compound	symmetry	functional	result	experimental value
strontium selenate	I4_1/amd	r2SCAN	modulus of elasticity in shear 20.9 GPa; modulus of elasticity 56.6 GPa; Poisson's ratio σ 0.36; calculated density 4.12 g/cm³; inverse volume compressibility 63.9 GPa; universal anisotropy factor AU 13	SrSeO4 (monoclinic, P21/c): density = 4.23 g/cm³
SrYSi4N7	P63mc	a search for surface states (r2SCAN)	computed band gap at the surface 2.89 eV	-
Mn1 Na2 O6 Tl2	C2/m	r2SCAN	electric field gradient Vzz at Na -1.41 ×10²¹ V/m²; Na quadrupolar asymmetry parameter ηQ 0.13; absolute value of the nuclear quadrupole coupling constant of sodium 3.55 MHz; Na NQR frequency ν_NQR (highest line) 1.78 MHz; electric field gradient Vzz at Tl 17.7 ×10²¹ V/m²; Tl quadrupolar asymmetry parameter ηQ 0.14	-
BaO	P-6m2	r2SCAN+rVV10	formation energy -2.72 eV/atom	BaO (Fm-3m): formation enthalpy = -558.2 kJ/mol (298 K)